We ran DFT (r2SCAN) on Cu₅InZn₇ (Imm2) and found that its L* is 92, its a* value is -1, its CIELAB b* is 2 and its chroma C* is 2.

We ran r²SCAN+rVV10 on a Cr (110) coating on CaWO₄ (112) (scheelite structure) and found that its interfacial separation is 1.29 Å.

We ran DFT (r2SCAN) on the (101) facet of Mg₂Pt (I4/mcm) (Mg-terminated, with Pt beneath) and found that its perpendicular relaxation of the outermost magnesium atoms away from the slab's central plane is -0.01 Å.

When C₁₄H₁₈Cl₂N₂PdS₂ (P2₁/c) is calculated with r²SCAN+rVV10 shifted to the HSE06 gap, the calculated absorption edge offset above E_g is 0.08 eV, the direct optical absorption onset E_onset at 10 μm⁻¹ is 2.71 eV, the 589 nm absorption coefficient due to k-conserving transitions is 0.00 per μm and the photovoltaic efficiency limit of a 0.5 μm film from direct optical transitions is 6.3 %.

We ran MACE-MPA-0 (machine-learned potential) on BaMgSb₂Sr (Cmc2₁) and found that its K_0 is 27 GPa.

When Ag₂F₂O₅P₂ (C2/c) is calculated with r²SCAN+rVV10 shifted to the HSE06 gap, the direct optical absorption onset E_onset at 1 μm⁻¹ is 4.82 eV, the calculated absorption edge offset above E_g is 0.88 eV, the direct optical absorption onset E_onset at 10 μm⁻¹ is 7.38 eV, the 589 nm absorption coefficient due to k-conserving transitions is 0.00 per μm and the photovoltaic efficiency limit of a 0.5 μm film from direct optical transitions is 0.0 %.

When Al₅MgSc₂ (P4/mmm) (spin-orbit: if heavy) is calculated with DFT (r2SCAN), the phonon-limited resistivity at 300 K along the most conductive direction (r2SCAN, with any spin-orbit correction) is 7.86 μΩ cm, the r2SCAN electrical resistivity anisotropy ratio (max/min, including any SOC correction) is 1.14, the electrical resistivity due to phonon scattering at 77 K in the Ziman approximation, using r2SCAN with any correction for spin-orbit interaction is 0.69 μΩ cm, the phonon-limited TCR at 300 K (r2SCAN, including any SOC correction) is 0.402 % per K, the τ_Drude (300 K, r2SCAN, SOC-corrected where applicable) is 20.2 fs and the plasma energy ħω_p calculated with r2SCAN, including any SOC shift is 5.44 eV.

When O₁₀P₃V₂ (P2₁/m) is calculated with hybrid DFT (HSE06), the calculated band gap is 1.6 eV.

We ran hybrid DFT (HSE06) on HfVNi2Ge4 (P4mm) and found that its magnetization M is 0.3 μB/atom.

We ran r²SCAN with HSE06 band edges on interstitial H (Hᵢ) in Sr(SCN)₂ (strontium thiocyanate) (C2/c) and found that its zero-phonon line (ZPL) for hole capture at q = -1 is 2.58 eV, its reorganisation energy λ for hole capture by a centre of charge -1 is 1.00 eV, its avg. phonon energy (h⁺ capture at q = -1) is 55 meV, its classical hole capture barrier (q = -1) is 0.63 eV, its vertical emission energy for radiative hole capture by the -1 state is 1.58 eV and its emission FWHM at 300 K for hole capture in charge state -1 is 0.62 eV.

When free carriers (electrons) in SiSe₂ (silicon(IV) selenide) (I4/mcm) is calculated with r²SCAN + SOC, the highest power factor normalised by the relaxation time at 300 K is 15 ×10¹⁰ W/(m K² s), the highest power factor normalised by the relaxation time at 600 K is 37 ×10¹⁰ W/(m K² s) and the highest power factor normalised by the relaxation time at 900 K is 58 ×10¹⁰ W/(m K² s).

When Cu₂HfSe₃ (P2₁/m) is calculated with DFT (r2SCAN), the lowest zone-center optical phonon frequency (negative if imaginary) is 42.35 cm-1, the average κ_L at 300 K is 0.948 W/(m·K) and the average lattice thermal conductivity of the isotopically pure crystal at 300 K is 0.950 W/(m·K).

When C₁₀H₂₄BrN₂NaO₅ (C2) is calculated with r²SCAN+rVV10 and r²SCAN, the elastic modulus c44 is 7.0 GPa, the elastic modulus c55 is 4.9 GPa, the elastic modulus c66 is 8.8 GPa, the elastic modulus c15 is 2.1 GPa, the elastic modulus c25 is 0.8 GPa and the elastic modulus c35 is -0.8 GPa.

We ran DFT (r2SCAN) on Al₁₂Ir₇La₂ (P6̄) and found that its formation energy from the elements is -0.9 eV atom⁻¹.

When a (100) film of BaTiNiAs2 (about 12 Å thick, with Zr for the outermost Ti) is calculated with DFT-PBEsol, the magnetization M is 0.0 μB/atom.

We ran hybrid DFT (HSE06) on Rb3AgSe2 (R-3c) and found that its calculated band gap is 2.9 eV.

We ran r²SCAN+U on BiScCr2O6 (R3) and found that its band gap pressure coefficient is 11.9 meV/GPa, its calculated dE_g/d ln V is -1.99 eV, its slope of ln(magnetic moment) vs. ln(volume) is 0.20 and its modulus of hydrostatic compression is 168 GPa.

We ran DFT (r2SCAN) on Ag₅Al (Pmmn) and found that its bare intraband plasma frequency ħω_p is 7.80 eV, its smallest eigenvalue of the unscreened plasma frequency tensor is 7.42 eV, its localized surface plasmon resonance quality factor −ε_1/ε_2 at 633 nm is 3.5, its α_s (opaque sample) is 16 %, its VLT (10 nm film) is 46 % and its bandwidth of hyperbolic dispersion is 0.00 eV.

We ran DFT (r2SCAN) on Ni₂PdSc₄ (R3̄m) and found that its small-sphere absorption in water over the 400–700 nm range is 20 μm²/μm³ and its small-sphere absorption in water over the 700–1350 nm range is 7.6 μm²/μm³.

When Ga₂Sc₇Te₂ (Imm2) is calculated with r²SCAN+rVV10, the mean atomic volume is 23 Å³/atom.

When Na₃Ni₅O₁₀ (P1̄) is calculated with hybrid DFT (HSE06), the calculated band gap is 2.1 eV.

We ran DFT-PBEsol on Hg3Zn3Se4Te2 (Cm) (at 0.5 GPa) (remark: without LO-TO splitting) and found that its maximum zone-center phonon frequency (no LO-TO splitting) is 211 cm-1.

When the (210) facet of BeGa₂GeN₄ (Pmn2₁) is calculated with DFT (r2SCAN), the specific surface energy is 1.9 J/m2.

When F₂₄In₃Li₂NaRh₄ (R3̄) is calculated with DFT (r2SCAN), the formation energy from the elements is -2.4 eV atom⁻¹.

We ran HSE06 + SOC on holes in the valence band of S₄SrY₂ (Cmcm) and found that its Seebeck coefficient at 600 K and a carrier concentration of 1e+18 cm⁻³ is 632 μV/K, its Seebeck coefficient at 600 K and a carrier concentration of 1e+19 cm⁻³ is 435 μV/K, its Seebeck coefficient at 600 K and a carrier concentration of 1e+20 cm⁻³ is 246 μV/K and its Seebeck coefficient at 600 K and a carrier concentration of 1e+21 cm⁻³ is 99 μV/K.

We ran DFT (r2SCAN) on Ni₉P₅Sr (P6₃/mmc) and found that its mean Bader charge on strontium atoms is 1.48 e, its mean Bader charge on nickel atoms is 0.07 e and its mean Bader charge on phosphorus atoms is -0.43 e.

We ran DFT (r2SCAN) on AuNiZn₂ (P4/mmm) and found that its resistivity × MFP, worst axis is 8.07 ×10⁻¹⁶ Ω m².

When AlPdZn (I4mm) is calculated with DFT (r2SCAN) (remark: metallic, and in good metals electrons carry most of the heat), the bulk-to-shear modulus ratio is 3.22, the v_l is 5.07 km s⁻¹, the transverse wave speed c_T is 2.37 km s⁻¹, the Debye sound velocity v_D is 2.67 km s⁻¹, the Debye temp. is 329 K and the κ_L,min is 0.93 W/(m·K).

We ran BLYP on the (110) facet of La₂Ni (C2/m) (7.0 Å film) (remark: doubtful: the cells may differ in a second way, such as a distortion that only some of them made, so their differences needn't come from the stated change) and found that its E_vac − E_F is 1.3 eV.

We ran PBE0 on RhSn2 (I4/mcm) and found that its formation energy from the elements is -0.5 eV atom⁻¹.

We ran r²SCAN+rVV10 on Be₂Cl₆Cu (C2/c) and found that its nearest-neighbour Be–Cl distance is 2.02 Å and its nearest-neighbour Cu–Cl distance is 2.28 Å.

When Mg8Ag6Sn (R-3) is calculated with DFT (r2SCAN), the calculated band gap is 0.0 eV.